{"compound": "PuAl2", "space_group": "P6/mmm", "method": "DFT-PBEsol", "remark": "not the ground state", "cell volume (Z = 1) [Å³]": 57.08}
{"compound": "Fe2CuNi", "space_group": "P3m1", "method": "EAM (force field)", "cell volume [Å³]": 46.69, "number of atoms in the cell": 4, "volume per atom [Å³]": 11.67}
{"compound": "Co2SnGe2", "space_group": "P-3m1", "method": "hybrid DFT (HSE06)", "cell volume (5 atoms) [Å³]": 74.77}
{"compound": "YBi2O4Cl", "space_group": "P4/mmm", "method": "r2SCAN+rVV10", "cell volume [Å³]": 131.4, "number of formula units Z": 1}